DFT results

At the SevenNet-l3i5 (machine-learned potential) level, VBa2O4 in I4/mmm (remark: without LO-TO splitting) shows an ω_max(Γ) of 546 cm-1.
According to r2SCAN+rVV10 with HSE06 band edges, antisite Ag on the In sublattice in In2AgSbTe2 in Cmc2_1 (in the growth environment that most promotes this defect) (remark: further charges may be stable) has a defect formation energy at mid-gap of 0.68 eV.
At the r2SCAN with spin–orbit coupling level, holes in AgAl5Se8 in P-42m shows a Seebeck coefficient α for a doping density of 1e+18/cm³ at 600 K of 692 uV/K, a Seebeck coefficient α for a doping density of 1e+19/cm³ at 600 K of 494 uV/K, a Seebeck coefficient α for a doping density of 1e+20/cm³ at 600 K of 296 uV/K and a Seebeck coefficient α for a doping density of 1e+21/cm³ at 600 K of 106 uV/K.
According to r2SCAN with spin–orbit coupling, Ni8Sc in I4/mmm has an orbital moment per Sc atom (M ∥ c) of -0.004 μB and a local orbital moment on Sc for spin quantisation along the a axis of -0.004 μB.